First-principles data

Calculations on TaMoZn4 in F-43m with DFT (r2SCAN) yield an imaginary part of the dielectric constant due to interband transitions at 0.5 eV of 33, an imaginary part of the dielectric constant due to interband transitions at 0.75 eV of 30, an imaginary part of the dielectric constant due to interband transitions at 1 eV of 24, an imaginary part of the dielectric constant due to interband transitions at 1.25 eV of 34, an imaginary part of the dielectric constant due to interband transitions at 1.5 eV of 24 and an imaginary part of the dielectric constant due to interband transitions at 2 eV of 21. With DFT (r2SCAN), we obtain for Au2 Sb1 Te1 in R-3m an imaginary part of the dielectric constant due to interband transitions at 3 eV of 10 and an imaginary part of the dielectric constant due to interband transitions at 5 eV of 4.3. Calculations on FeB-type hafnium monoboride in Pnma with DFT (r2SCAN) yield an imaginary part of the dielectric constant due to interband transitions at 0.5 eV of 20, an imaginary part of the dielectric constant due to interband transitions at 0.75 eV of 15, an imaginary part of the dielectric constant due to interband transitions at 1 eV of 9.5, an imaginary part of the dielectric constant due to interband transitions at 1.25 eV of 8.8, an imaginary part of the dielectric constant due to interband transitions at 1.5 eV of 11 and an imaginary part of the dielectric constant due to interband transitions at 2 eV of 14. Calculations on As4 Sc3 Ti1 in Cmmm with DFT (r2SCAN) yield an imaginary part of the dielectric constant due to interband transitions at 0.5 eV of 10, an imaginary part of the dielectric constant due to interband transitions at 0.75 eV of 13, an imaginary part of the dielectric constant due to interband transitions at 1 eV of 12, an imaginary part of the dielectric constant due to interband transitions at 1.25 eV of 13, an imaginary part of the dielectric constant due to interband transitions at 1.5 eV of 12 and an imaginary part of the dielectric constant due to interband transitions at 2 eV of 13. With DFT (r2SCAN), we obtain for Nb1 Pd2 Pt4 in C2/m an imaginary part of the dielectric constant due to interband transitions at 0.5 eV of 112, an imaginary part of the dielectric constant due to interband transitions at 0.75 eV of 81, an imaginary part of the dielectric constant due to interband transitions at 1 eV of 58, an imaginary part of the dielectric constant due to interband transitions at 1.25 eV of 52, an imaginary part of the dielectric constant due to interband transitions at 1.5 eV of 46 and an imaginary part of the dielectric constant due to interband transitions at 2 eV of 34. With DFT (r2SCAN), we obtain for Ag2 Ga4 Zr3 in C2/m an imaginary part of the dielectric constant due to interband transitions at 3 eV of 16 and an imaginary part of the dielectric constant due to interband transitions at 5 eV of 11. With DFT (r2SCAN), we obtain for Fe1 Pd8 in I4/mmm an imaginary part of the dielectric constant due to interband transitions at 3 eV of 10 and an imaginary part of the dielectric constant due to interband transitions at 5 eV of 4.9. Calculations on B6 Mg3 Ni20 in Fm-3m with DFT (r2SCAN) yield an imaginary part of the dielectric constant due to interband transitions at 3 eV of 12 and an imaginary part of the dielectric constant due to interband transitions at 5 eV of 6.7. With DFT (r2SCAN), we obtain for Ca3 Ga3 Pd1 Si2 in P-62m an imaginary part of the dielectric constant due to interband transitions at 3 eV of 13 and an imaginary part of the dielectric constant due to interband transitions at 5 eV of 6.8. With DFT (r2SCAN), we obtain for As1 Nb2 Ta1 in I-4 an imaginary part of the dielectric constant due to interband transitions at 0.5 eV of 88, an imaginary part of the dielectric constant due to interband transitions at 0.75 eV of 66, an imaginary part of the dielectric constant due to interband transitions at 1 eV of 52, an imaginary part of the dielectric constant due to interband transitions at 1.25 eV of 38, an imaginary part of the dielectric constant due to interband transitions at 1.5 eV of 35 and an imaginary part of the dielectric constant due to interband transitions at 2 eV of 25. Calculations on Nb1 Rh3 in P6_3/mmc with DFT (r2SCAN) yield an imaginary part of the dielectric constant due to interband transitions at 0.5 eV of 52, an imaginary part of the dielectric constant due to interband transitions at 0.75 eV of 34, an imaginary part of the dielectric constant due to interband transitions at 1 eV of 33, an imaginary part of the dielectric constant due to interband transitions at 1.25 eV of 26, an imaginary part of the dielectric constant due to interband transitions at 1.5 eV of 28 and an imaginary part of the dielectric constant due to interband transitions at 2 eV of 34. Calculations on Ag1 Ca1 Ga1 in Imm2 with DFT (r2SCAN) yield an imaginary part of the dielectric constant due to interband transitions at 0.5 eV of 29, an imaginary part of the dielectric constant due to interband transitions at 0.75 eV of 17, an imaginary part of the dielectric constant due to interband transitions at 1 eV of 20, an imaginary part of the dielectric constant due to interband transitions at 1.25 eV of 26, an imaginary part of the dielectric constant due to interband transitions at 1.5 eV of 37 and an imaginary part of the dielectric constant due to interband transitions at 2 eV of 20.